Q: What does r2SCAN meta-GGA give for CuMgVO4 (Cmcm)?
A: The Pugh's ductility index (B/G) is 2.42, the longitudinal wave speed cL is 6.78 km/s, the transverse acoustic velocity is 3.50 km/s, the average speed of sound is 3.92 km/s, the TD is 525 K and the κ_min is 1.6 W/(m·K).

Q: What does DFT-LDA give for a neutral Ag-on-Ta antisite in Ta2AgAl3 (P63/mmc) (36-atom cell, from the pure elements) (remark: doubtful: it includes the strain energy of another functional's geometry)?
A: The energy of formation is 1.8 eV.